Compound	Space group	Theory	Result
monoclinic WNb2O8	Cm, No. 8	MACE-MPA-0 (machine-learned potential)	unit cell volume 321.7 Å³; number of formula units Z 2
rhombohedral TiAl6Ni6SrO18	R-3, No. 148	r2SCAN+U	unit cell volume (hexagonal axes, Z = 3) 914.9 Å³
tetragonal ordered FeS0.5Te0.125Se0.375	I4mm, No. 107	r2SCAN+D3(BJ)	unit cell volume (32 atoms) 556.5 Å³; volume per atom 17.39 Å³
rhombohedral MgGeAs2	R-3m, No. 166	GGA-PBEsol	volume of the unit cell (hexagonal axes) 237.0 Å³; number of formula units Z 3
TaW4Ru	P-3m1	rMS-RPBEl	conventional cell volume 94.50 Å³; number of formula units Z 1; volume per atom 15.75 Å³
orthorhombic FeSbO4	F222, No. 22	GGA-PBE	unit-cell volume (24 atoms) 307.4 Å³; volume per atom 12.81 Å³
Cs3Cd2I2Br5	I4/mmm	r2SCAN+rVV10	unit cell volume (24 atoms) 899.0 Å³
trigonal Sn2Bi2Te5	P-3m1, No. 164	r2SCAN+rVV10	unit-cell volume (9 atoms) 301.9 Å³
tetragonal Bi3AgNi4Ca2	P-4m2, No. 115	GGA-PBEsol	volume of the unit cell 200.8 Å³; number of formula units Z 1
tetragonal Mg4Ca5Ge4	I4/m, No. 87	r²SCAN	unit-cell volume (Z = 2) 635.7 Å³
hexagonal Tc2N	P63/mmc, No. 194	GGA-PBEsol	unit cell volume (6 atoms) 65.76 Å³
monoclinic Cs2KRhC6N6	P21/c, No. 14	r²SCAN	cell volume (32 atoms) 715.8 Å³
CaCu5-type Ni5La	-	GGA-PBEsol	volume of the unit cell (6 atoms) 82.05 Å³
rhombohedral Sn2TlKO3	R3, No. 146	r²SCAN	unit cell volume (hexagonal axes, 84 atoms) 1935 Å³
orthorhombic Cr2EuCaO6	Pmn21, No. 31	r2SCAN+U	unit-cell volume (Z = 2) 217.0 Å³; volume per atom 10.85 Å³
AlSb	-	GGA-PBEsol	volume of the conventional unit cell 233.2 Å³; number of formula units Z 4
hexagonal AlIrZr	P-62m, No. 189	HSE06	unit cell volume 154.8 Å³; number of formula units Z 3
Pt4S5Se3	Pm	r2SCAN+D3(BJ)-ATM+SOC	unit cell volume 241.2 Å³; number of atoms in the cell 12; volume per atom 20.10 Å³
trigonal V3S5Se	P3m1, No. 156	HSE06+D3(BJ)	unit cell volume (9 atoms) 149.0 Å³; volume per atom 16.55 Å³
zinc-blende CdSe	F-43m, No. 216	r2SCAN+D3(BJ)	volume of the unit cell 226.2 Å³; number of atoms in the cell 8
cubic Be3MgSe4	P-43m, No. 215	r²SCAN	unit cell volume (8 atoms) 155.0 Å³
CsKCdO2	C2/m	GGA-PBEsol	volume of the unit cell (20 atoms) 452.1 Å³
CaMgSbH	P4/nmm	PET-OMAD-S (machine-learned potential)	cell volume (Z = 2) 162.1 Å³; volume per atom 20.26 Å³
orthorhombic Cu4Ni2Co	Immm, No. 71	EAM (force field)	unit cell volume 160.2 Å³; number of formula units Z 2